DFT results

SrInS$_2$Cl (No. 12), on the lattice of SrBiS2Cl
functional: PBEsol
minimum optical phonon frequency ω$_{min}$ at the Γ point (imaginary modes negative): -28.79 1/cm
one-third of the trace of the high-frequency dielectric tensor: 5.004
long-wavelength refractive index n$_∞$ averaged over polarisation directions: 2.237

CaLaPd$_2$As$_2$ (No. 164)
functional: vdW-DF-cx
minimum optical phonon frequency ω$_{min}$ at the Γ point (imaginary modes negative): 59.85 1/cm

HfW$_2$C$_2$ (No. 166)
functional: PET-MAD-S 1.6 (machine-learned potential)
minimum optical phonon frequency ω$_{min}$ at the Γ point (imaginary modes negative): 77.40 1/cm

CaSbO2Cl (P21/m), +2% biaxial strain in the (001) plane, other dimensions held
functional: r2SCAN
minimum optical phonon frequency ω$_{min}$ at the Γ point (imaginary modes negative): 78.61 1/cm
one-third of the trace of the high-frequency dielectric tensor: 3.568
long-wavelength refractive index n$_∞$ averaged over polarisation directions: 1.889

BaTiAs$_2$ (No. 194), +3.6% biaxial strain in the (0001) plane, other dimensions held
functional: HISS
minimum optical phonon frequency ω$_{min}$ at the Γ point (imaginary modes negative): 60.45 1/cm

TiGe2O6 (P-31m)
functional: LDA
minimum optical phonon frequency ω$_{min}$ at the Γ point (imaginary modes negative): 148.6 1/cm

PtAg$_3$ (No. 221), at 4 GPa
functional: HSE06
minimum optical phonon frequency ω$_{min}$ at the Γ point (imaginary modes negative): 118.4 1/cm

Ba3Ga3Ge2SbO14 (P321)
functional: PBEsol
minimum optical phonon frequency ω$_{min}$ at the Γ point (imaginary modes negative): 71.54 1/cm
one-third of the trace of the high-frequency dielectric tensor: 3.642
long-wavelength refractive index n$_∞$ averaged over polarisation directions: 1.908
optical birefringence (extraordinary minus ordinary): 0.014

Ba$_4$MgAl (No. 123), on the lattice of Ba4MgIn
functional: HSE06
minimum optical phonon frequency ω$_{min}$ at the Γ point (imaginary modes negative): 25.99 1/cm

Ba$_3$MgO (No. 221), +2% biaxial strain in the (001) plane, other dimensions held
functional: r2SCAN
minimum optical phonon frequency ω$_{min}$ at the Γ point (imaginary modes negative): -49.17 1/cm

BaSbAsO6 (P312)
functional: PBEsol
minimum optical phonon frequency ω$_{min}$ at the Γ point (imaginary modes negative): 93.09 1/cm
one-third of the trace of the high-frequency dielectric tensor: 3.583
orientation-averaged phonon thermal conductivity at 300 K: 6.775 W/(m·K)
κ$_L$ (⊥ c, 300 K): 8.190 W/(m·K)
κ$_{ph}$ ∥ c at 300 K: 3.945 W/(m·K)
average κ$_L$ at 300 K (isotopically pure): 6.810 W/(m·K)

NbRu$_2$RhAl$_2$ (No. 99)
functional: PET-OMat-S (machine-learned potential)
minimum optical phonon frequency ω$_{min}$ at the Γ point (imaginary modes negative): 105.5 1/cm

CaCu$_2$Sn$_2$ (No. 12)
functional: PBEsol
minimum optical phonon frequency ω$_{min}$ at the Γ point (imaginary modes negative): 97.62 1/cm

C$_5$H$_8$F$_4$N$_2$O (No. 15), at 0.5 GPa
functional: r2SCAN+D3(BJ)
minimum optical phonon frequency ω$_{min}$ at the Γ point (imaginary modes negative): 24.37 1/cm

Li$_2$TlBiO$_4$ (No. 121)
functional: r2SCAN+D4
minimum optical phonon frequency ω$_{min}$ at the Γ point (imaginary modes negative): 100.1 1/cm
one-third of the trace of the high-frequency dielectric tensor: 6.378
long-wavelength refractive index n$_∞$ averaged over polarisation directions: 2.526
optical birefringence (extraordinary minus ordinary): -0.215

2H-NbS$_2$, +1.2% biaxial strain in the (0001) plane
functional: rVV10
minimum optical phonon frequency ω$_{min}$ at the Γ point (imaginary modes negative): 32.57 1/cm

GeSi7 (Cm), -1.6% biaxial strain in the (001) plane
functional: HSE06
minimum optical phonon frequency ω$_{min}$ at the Γ point (imaginary modes negative): 95.65 1/cm

BaZrSb2O8 (P-3m1)
functional: r2SCAN+D3(BJ)-ATM
minimum optical phonon frequency ω$_{min}$ at the Γ point (imaginary modes negative): -63.22 1/cm
one-third of the trace of the high-frequency dielectric tensor: 3.360
long-wavelength refractive index n$_∞$ averaged over polarisation directions: 1.833
optical birefringence (extraordinary minus ordinary): -0.022

SrAgPO4 (I-4)
functional: PBEsol
minimum optical phonon frequency ω$_{min}$ at the Γ point (imaginary modes negative): 46.30 1/cm
one-third of the trace of the high-frequency dielectric tensor: 2.825
long-wavelength refractive index n$_∞$ averaged over polarisation directions: 1.681
optical birefringence (extraordinary minus ordinary): -0.023

ScPt$_2$Al$_3$ (No. 191)
functional: r2SCAN
minimum optical phonon frequency ω$_{min}$ at the Γ point (imaginary modes negative): 11.74 1/cm

Ba$_2$HfS$_2$Se$_2$ (No. 139), +2.4% biaxial strain in the (001) plane
functional: PBEsol
minimum optical phonon frequency ω$_{min}$ at the Γ point (imaginary modes negative): 42.14 1/cm

NiZnSi (No. 47)
functional: HSE06
minimum optical phonon frequency ω$_{min}$ at the Γ point (imaginary modes negative): 86.41 1/cm

β-MoSi$_2$ (No. 180), +1.2% biaxial strain in the (10-10) plane
functional: PET-OMat-S+D3(BJ) (machine-learned potential)
minimum optical phonon frequency ω$_{min}$ at the Γ point (imaginary modes negative): 183.6 1/cm

SrMg2InAl (I4mm)
functional: PET-OMAD-S (machine-learned potential)
minimum optical phonon frequency ω$_{min}$ at the Γ point (imaginary modes negative): 90.08 1/cm

Al$_2$ZnGeO$_6$ (No. 146)
functional: r2SCAN
minimum optical phonon frequency ω$_{min}$ at the Γ point (imaginary modes negative): 138.2 1/cm

Pt$_3$S$_2$Se$_4$ (No. 156)
functional: rev-vdW-DF2
minimum optical phonon frequency ω$_{min}$ at the Γ point (imaginary modes negative): 35.42 1/cm

YNaSSe (Cmm2), on the lattice of YAgSSe
functional: r2SCAN
minimum optical phonon frequency ω$_{min}$ at the Γ point (imaginary modes negative): -62.65 1/cm

Zn5STe4 (Imm2)
functional: r2SCAN
minimum optical phonon frequency ω$_{min}$ at the Γ point (imaginary modes negative): 45.33 1/cm
one-third of the trace of the high-frequency dielectric tensor: 7.486
long-wavelength refractive index n$_∞$ averaged over polarisation directions: 2.736

NaLi$_2$MoF$_6$ (No. 148), -1.5% uniaxial strain along [0001]
functional: LC-ωPBE
minimum optical phonon frequency ω$_{min}$ at the Γ point (imaginary modes negative): 113.4 1/cm

InSb (No. 129), on the lattice of InBi
functional: rVV10
minimum optical phonon frequency ω$_{min}$ at the Γ point (imaginary modes negative): 42.19 1/cm

Zr$_2$AgZn$_6$ (No. 191)
functional: SG4
minimum optical phonon frequency ω$_{min}$ at the Γ point (imaginary modes negative): 87.42 1/cm

Sn$_4$GeSi$_3$ (No. 160)
functional: GFN1-xTB (tight binding)
minimum optical phonon frequency ω$_{min}$ at the Γ point (imaginary modes negative): 18.53 1/cm